| compound | symmetry | method | volume of the conventional unit cell [Å³] | number of formula units Z |
|---|---|---|---|---|
| orthorhombic AgAuTe | Cmcm, no. 63 | PBEsol | 294.6 | 4 |